DFT results

Q: What does r2SCAN give for YUC₂ (No. 166)?
A: The energy above hull is 0.0 meV/atom, the cohesive energy is 6.64 eV/atom, the states at Fermi level is 0.36 per eV per atom, the unenhanced Sommerfeld coefficient is 3.40 mJ/(mol K²), the density is 9.05 g/cm³ and the formation energy with spin-orbit coupling is -0.492 eV/atom.

Q: What does r2SCAN give for Ni2ZnAs (P21/c)?
A: The energy above hull is 76 meV/atom, the cohesive energy is 3.62 eV/atom, the states at Fermi level is 0.39 per eV per atom, the unenhanced Sommerfeld coefficient is 3.68 mJ/(mol K²) and the density is 8.07 g/cm³.